Simulation summary

Within r²SCAN+rVV10, face-centered cubic Au(100) with an orthorhombic SrHfO₃(010) overlayer (remark: this method missed its lab check) is found to have an out-of-plane high-frequency dielectric constant of the film of 4.09.